Calculated properties

r²SCAN+rVV10 with HSE06 band edges gives a F atom occupying a Te lattice site (F(Te)) in Ba4In2Te2Se5 (P4/mbm, no. 127) a transition level above valence band (+1/-1) of 1.26 eV, a transition level below conduction band (+1/-1) of 1.41 eV, a transition level above valence band (-1/-2) of 2.21 eV, a transition level below conduction band (-1/-2) of 0.46 eV, a transition level above valence band (-2/-3) of 2.29 eV and a transition level below conduction band (-2/-3) of 0.38 eV.
MACE-MPA-0 (machine-learned potential) predicts that Mg2Si2PSb3 (C2, no. 5) has a lowest optical phonon at the zone centre (negative if imaginary) of 61.35 cm⁻¹.
r²SCAN gives Sr2AgWO6 (C2/m, no. 12) an electron effective mass of 2.60 m_e.
HSE predicts that a Ca atom occupying an Y lattice site (Ca(Y)) in yttrium fluoride (YF3) (P-3c1, no. 165) (remark: further charges may be stable) has a transition level above valence band (0/-1) of 0.95 eV and a transition level below conduction band (0/-1) of 9.07 eV.
r²SCAN predicts that Sc4CPSe2 (P2/m) has an interband ε2 (3 eV) of 8.6 and an interband ε2 (5 eV) of 10.
r²SCAN gives Hf3Zr3MnTe2 (P-62m) a mean Bader basin volume (Hf) of 18.5 Å³, a mean Bader basin volume (Zr) of 17.9 Å³, a mean Bader basin volume (Mn) of 21.7 Å³ and a mean Bader basin volume (Te) of 29.9 Å³.
r²SCAN gives a neutral N vacancy defect (Vac(N)) in Mo6Zn3GaN2 (R32, no. 155) a change of the net moment by a vacancy of 0.00 μB.
r²SCAN+rVV10 predicts that a film of Sb(0001) on B-terminated rhombohedral MoB2-type MoB2(0001) has a work of separation of 0.90 J/m², a contact angle of 0 degrees and a spacing of 2.45 Å.